Simulation summary

C30H16CuN6O2 in P-1 by r²SCAN+rVV10 → magnitude of the O quadrupole coupling constant 7.14 MHz, highest pure quadrupole resonance frequency of oxygen 2.09 MHz
BaNiSi2 in Pmmn by r2SCAN → magnitude of the Ni quadrupole coupling constant 3.90 MHz, highest pure quadrupole resonance frequency of nickel 1.95 MHz, electric field gradient V_zz at Si 0.85 ×10²¹ V/m², η of the EFG at Si 0.05
C5H4ClNO in Fdd2 by r²SCAN+rVV10 → magnitude of the N quadrupole coupling constant 3.95 MHz, highest pure quadrupole resonance frequency of nitrogen 3.04 MHz, electric field gradient V_zz at Cl 34.6 ×10²¹ V/m², η of the EFG at Cl 0.14, magnitude of the Cl quadrupole coupling constant 68.3 MHz, highest pure quadrupole resonance frequency of chlorine 34.2 MHz
TaPdPt in Ama2 by r2SCAN → magnitude of the Pd quadrupole coupling constant 80.4 MHz, highest pure quadrupole resonance frequency of palladium 24.1 MHz
Sr2Ir4GeSb3 in P-4m2 by r2SCAN → magnitude of the Ge quadrupole coupling constant 33.0 MHz, highest pure quadrupole resonance frequency of germanium 5.50 MHz
MgSbS2Br in C2/m by r²SCAN+rVV10 → magnitude of the Br quadrupole coupling constant 69.6 MHz, highest pure quadrupole resonance frequency of bromine 34.9 MHz
Rb3Li3Sb2 in R-3m by r²SCAN+rVV10 → magnitude of the Sb quadrupole coupling constant 17.1 MHz, highest pure quadrupole resonance frequency of antimony 5.14 MHz
Rb2KAs2Cl9 in P321 by r²SCAN+rVV10 → magnitude of the K quadrupole coupling constant 0.854 MHz, highest pure quadrupole resonance frequency of potassium 0.427 MHz, electric field gradient V_zz at As -3.98 ×10²¹ V/m², η of the EFG at As 0.00, magnitude of the As quadrupole coupling constant 29.9 MHz, highest pure quadrupole resonance frequency of arsenic 15.0 MHz
Sr2BiS4 in Pbam by r²SCAN+rVV10 → magnitude of the Bi quadrupole coupling constant 244 MHz, highest pure quadrupole resonance frequency of bismuth 40.7 MHz
Rb2ThI2Cl4 in I4/mmm by r²SCAN+rVV10 → magnitude of the Th quadrupole coupling constant 2136 MHz, highest pure quadrupole resonance frequency of thorium 641 MHz, electric field gradient V_zz at I 4.02 ×10²¹ V/m², η of the EFG at I 0.00, magnitude of the I quadrupole coupling constant 66.9 MHz, highest pure quadrupole resonance frequency of iodine 20.1 MHz
Cs2NpS2Cl2 in I4/mmm by r²SCAN+rVV10 → magnitude of the S quadrupole coupling constant 2.12 MHz, highest pure quadrupole resonance frequency of sulfur 1.07 MHz, electric field gradient V_zz at Cl 3.55 ×10²¹ V/m², η of the EFG at Cl 0.01, magnitude of the Cl quadrupole coupling constant 7.02 MHz, highest pure quadrupole resonance frequency of chlorine 3.51 MHz
Co4Ga in I4/m by r2SCAN → magnitude of the Ga quadrupole coupling constant 0.337 MHz, highest pure quadrupole resonance frequency of gallium 0.168 MHz
dicopper sulfide in Imm2 by r2SCAN → magnitude of the S quadrupole coupling constant 6.26 MHz, highest pure quadrupole resonance frequency of sulfur 3.43 MHz
Zr3Pt3ZnAl2 in Amm2 by r2SCAN → magnitude of the Al quadrupole coupling constant 2.21 MHz, highest pure quadrupole resonance frequency of aluminum 0.632 MHz
CsPtS2 in Cmcm by r²SCAN+rVV10 → magnitude of the S quadrupole coupling constant 6.40 MHz, highest pure quadrupole resonance frequency of sulfur 3.20 MHz
Hf2ZrIr in Cmcm by r2SCAN → magnitude of the Zr quadrupole coupling constant 38.7 MHz, highest pure quadrupole resonance frequency of zirconium 10.7 MHz
Sc2Pt2Zn in P4/mbm by r2SCAN → magnitude of the Zn quadrupole coupling constant 22.1 MHz, highest pure quadrupole resonance frequency of zinc 6.64 MHz
Mg2Ni3Zn in R-3m by r2SCAN → magnitude of the Ni quadrupole coupling constant 19.2 MHz, highest pure quadrupole resonance frequency of nickel 9.70 MHz, electric field gradient V_zz at Zn -8.43 ×10²¹ V/m², η of the EFG at Zn 0.00, magnitude of the Zn quadrupole coupling constant 24.9 MHz, highest pure quadrupole resonance frequency of zinc 7.46 MHz
CsBr2F11 in I4/mcm by r2SCAN → magnitude of the Br quadrupole coupling constant 86.1 MHz, highest pure quadrupole resonance frequency of bromine 43.0 MHz
La3RuCu in C2/m by r2SCAN → magnitude of the Cu quadrupole coupling constant 22.1 MHz, highest pure quadrupole resonance frequency of copper 11.6 MHz
Cs2PuI4Br2 in C2/m by r²SCAN+U → magnitude of the I quadrupole coupling constant 331 MHz, highest pure quadrupole resonance frequency of iodine 98.1 MHz, electric field gradient V_zz at Br 10.2 ×10²¹ V/m², η of the EFG at Br 0.23, magnitude of the Br quadrupole coupling constant 75.8 MHz, highest pure quadrupole resonance frequency of bromine 38.2 MHz
ScRuRhAl in Pmmm by r2SCAN → magnitude of the Al quadrupole coupling constant 4.20 MHz, highest pure quadrupole resonance frequency of aluminum 1.17 MHz
Ba2CuMoO6 in I4/mmm by r²SCAN+U → magnitude of the Cu quadrupole coupling constant 101 MHz, highest pure quadrupole resonance frequency of copper 50.3 MHz, electric field gradient V_zz at Mo -7.53 ×10²¹ V/m², η of the EFG at Mo 0.03, magnitude of the Mo quadrupole coupling constant 4.00 MHz, highest pure quadrupole resonance frequency of molybdenum 1.20 MHz
RbSr2F6 in Fmmm by r2SCAN → magnitude of the Sr quadrupole coupling constant 16.3 MHz, highest pure quadrupole resonance frequency of strontium 2.49 MHz